First-principles data

With r2SCAN, we obtain for LiLa2AuO2TeS (space group Pm) (2 + 2 superlattice) a hole mass (harmonic mean over directions) of 0.540 m_e.

With r²SCAN + spin-orbit coupling, we obtain for free carriers (electrons) in AgZn2GaSe4 (space group Pm) (remark: The undoped crystal's own electrons and holes change the coefficient by 10 μV/K or more up to 10¹⁸ per cm³ at 300 K, up to 10¹⁹ at 600 K and up to 10¹⁹ at 900 K, and the second set's often at heavier doping and lower temperature too. Those values hang on the gap, and on giving electrons and holes the same relaxation time. r2SCAN usually makes a gap too narrow. HSE06 gives these bands a gap of 0.53 eV) a Seebeck coefficient at 300 K (doping 1e+18 per cm³) of -84 μV/K, a Seebeck coefficient at 300 K (doping 1e+19 per cm³) of -74 μV/K and a Seebeck coefficient at 300 K (doping 1e+20 per cm³) of -27 μV/K.

Calculations on Y2CuO4 (space group Cmce) with r2SCAN yield a theoretical band gap of 0.72 eV.

Calculations on La4O4Se3 (space group Amm2) with r2SCAN yield an elastic constant (C44) of 46.7 GPa, an elastic constant (C55) of 8.3 GPa and an elastic constant (C66) of 47.2 GPa.

Calculations on CrMoF6 (space group R-3) (at 600 K) with r²SCAN+U yield a median free path (heat carriers) of 16 nm, a median speed (heat carriers) of 3.5 km/s and a median lifetime (heat carriers) of 4.1 ps.

With r²SCAN + spin-orbit coupling, we obtain for SrGeOS2 (space group P212121) a valence spin splitting of 0.00 meV and a conduction spin splitting of 0.00 meV.

With r²SCAN+rVV10, we obtain for BiSbTe (space group Pnma) (at 600 K) a lattice thermal conductivity within one 100 nm grain (a) of 0.41 W/(m K), a lattice thermal conductivity within one 100 nm grain (b) of 0.88 W/(m K) and a lattice thermal conductivity within one 100 nm grain (c) of 0.24 W/(m K).

With rVV10, we obtain for W3VS6Se2 (space group P3m1) (at 4 GPa) a theoretical band gap of 0.00 eV.

Calculations on La8Zn2Al (space group C2/m) with r2SCAN yield a quadrupole coupling size (Al) of 5.14 MHz and a highest NQR line (Al) of 1.46 MHz.

With r²SCAN+rVV10, we obtain for C8H7KS2 (space group P21/c) an energy above hull of 136 meV/atom, a cohesive energy of 4.86 eV/atom and a density of 1.52 g/cm³.

With r²SCAN+U, we obtain for CoMnSc2O6 (space group P21/c) a Curie Weiss temperature of 58 K.

With AM05, we obtain for CdHfN2 (space group I-42d) an electron effective mass of 0.47 electron masses.

With HSE06 + spin-orbit coupling, we obtain for ZrSnS3 (space group Pnma) a undoped conductivity over relaxation time (900 K) of 0.00084 ×10¹⁸ per Ω m s.

Calculations on AlRu2B2 (space group P4/mbm) with HSE03 yield a lowest optical phonon at the zone centre (negative if imaginary) of 91.86 cm⁻¹.

With r2SCAN, we obtain for CdZnO2 (space group P-4m2) a static dielectric constant of 11.7.

Calculations on V_Ir (q = 0) in ZrTiIr2Co2Zn2 (space group P-4m2) (32-atom cell, from the pure elements) with vdW-DF2 (remark: doubtful: it includes the strain energy of another functional's geometry) yield a formation energy of 0.84 eV.

Calculations on RbLi2SbI6 (space group R-3) with r²SCAN+rVV10 yield a hole mass (in the ab plane) of 1.5 m_e and a hole mass (along c) of 42 m_e.

Calculations on Ba8InGa2 (space group Imm2) with r2SCAN yield a magnetisation of 0.028 T and a spin polarisation at Fermi level of 69 %.

With r2SCAN, we obtain for Y2ScCu3 (space group P4/mmm) a permittivity at 633 nm (ε1) of -3.1 and a permittivity at 633 nm (ε2) of 6.6.

Calculations on Cs2AlP3O10 (space group P21/c) (at 300 K) with r2SCAN yield a frequency below which heat is carried in 100 nm grains (50%) of 41 cm-1 and a frequency below which heat is carried in 100 nm grains (90%) of 326 cm-1.

With r²SCAN + spin-orbit coupling, we obtain for hole transport in rhombohedral double perovskite Ba2BiSbO6 a Seebeck coefficient at 900 K (doping 1e+18 per cm³) of 740 μV/K, a Seebeck coefficient at 900 K (doping 1e+19 per cm³) of 542 μV/K, a Seebeck coefficient at 900 K (doping 1e+20 per cm³) of 343 μV/K and a Seebeck coefficient at 900 K (doping 1e+21 per cm³) of 145 μV/K.

Calculations on Pt8CuGa2 (space group C2/m) with r2SCAN yield a field gradient Vzz (Cu) of -0.92 ×10²¹ V/m², a field gradient's asymmetry (Cu) of 0.03, a quadrupole coupling size (Cu) of 4.88 MHz, a highest NQR line (Cu) of 2.44 MHz, a field gradient Vzz (Ga) of -5.43 ×10²¹ V/m² and a field gradient's asymmetry (Ga) of 0.30.

With HISS, we obtain for CuAgHgGeSe3Te (space group P1) (remark: doubtful) a theoretical band gap of 0.79 eV.

Calculations on TlHg2AlCl4 (space group P1) with r²SCAN+rVV10 yield an electron mass (at 24° from the normal to the ac plane) of 0.38 m_e, an electron mass (at 21° from a) of 0.66 m_e and an electron mass (at 22° from [011]) of 1.2 m_e.

Calculations on LuIrH3 (space group Cmcm) with r2SCAN yield a unscreened plasma energy of free electrons of 4.61 eV, a least unscreened plasma energy over polarisations of 0.77 eV, a lowest plasmon of 2.69 eV, a width of clear window above plasmon of 0.00 eV and a sunlight absorbed by an opaque piece of 52 %.

With strained cells' levels (r²SCAN, without spin-orbit coupling), we obtain for Cd2ZnSe3 (space group Imm2) a holes' deformation potential of 1.9 eV.

Calculations on H_i in Ga3AlSb4 (space group P-43m) (in the growth that favours it most) with r²SCAN+rVV10 with HSE06 band edges yield a formation energy with Fermi level at valence band top (charge +1) of 1.62 eV, a formation energy with Fermi level at valence band top (charge 0) of 2.40 eV and a formation energy with Fermi level at valence band top (charge -1) of 2.43 eV.

With r2SCAN, we obtain for La2Mn3Cu9P7 (space group P-6) a band centre from the Fermi level (filled shells, Cu 3d) of -3.81 eV, an electrons per atom (filled shells, P 3p) of 4.2 and a band centre from the Fermi level (filled shells, P 3p) of -4.47 eV.

With PET-OMat-S (machine-learned potential), we obtain for SnGeSi4 (space group Cm) a formation energy of 0.07 eV per atom.

With HSE06, we obtain for the (210) surface of rock-salt BaTe (space group Fm-3m) (ending in BaTe over BaTe, from the bulk band edges) a surface ionization energy of 4.81 eV. In experiments on BaTe (cubic, Fm-3m), the surface ionisation energy is 4.8 eV (298 K, photoelectric threshold).

Calculations on Ag5Zn6Al (space group Immm) with r2SCAN yield a permittivity at 633 nm (ε1) of -21 and a permittivity at 633 nm (ε2) of 20.

Calculations on RaVF6 (space group C2/m) with r²SCAN+U yield a sizes of spin moments (with spin-orbit coupling, V) of 0.78 μB and a net spin moment (with spin-orbit coupling) of 1.00 μB per formula unit.